## Ca2PdZrO6 (space group P21/c)
r2SCAN meta-GGA results
volume of the conventional unit cell: 243.6 Å³
number of formula units Z: 2

## Pt3Sn (space group Fm-3m)
DFT-LDA results
unit cell volume (16 atoms): 257.5 Å³

## RuCo2TiSi8 (space group Pmmm)
DFT (PBEsol) results
volume of the conventional unit cell: 163.7 Å³
number of formula units Z: 1

## Pb4Se2STe (space group Pm)
PET-OMat-S (machine-learned potential) results
volume of the unit cell: 300.6 Å³
number of atoms in the cell: 8

## InO (indium monoxide) (space group I4/mmm)
WC results
unit-cell volume (Z = 4): 144.4 Å³

## Pd5Ag2Au (space group Cmmm)
PET-MAD-S 1.6 (machine-learned potential) results
unit cell volume (16 atoms): 252.9 Å³

## Rb2CoPtCl6 (space group P4/mmm)
r²SCAN+U+rVV10 results
volume of the unit cell: 238.5 Å³
number of formula units Z: 1

## CuCr2O4 (copper(II) chromite) (space group I41/amd)
r²SCANh results
volume of the conventional unit cell: 279.7 Å³
number of atoms in the cell: 28